Simulation summary

compound; symmetry; method; result
Rh6Ge2Si; #189; DFT-r2SCAN; volume of the unit cell (9 atoms) 126.2 Å³
Sr2PtZnN; #123; PET-OMat-S (machine-learned potential); volume of the unit cell (5 atoms) 115.3 Å³
Fe9CoPtPd; #6; DFT-PBEsol; "volume of the unit cell 143.9 Å³; number of atoms in the cell 12"
Ni5GaAl2; #139; DFT-r2SCAN; volume of the unit cell (16 atoms) 182.4 Å³